r²SCAN+rVV10 run on Rb2CdUSe4 [P2/m, no. 10] finished: separation of the two highest valence bands in the VBM spin channel = 0.39 eV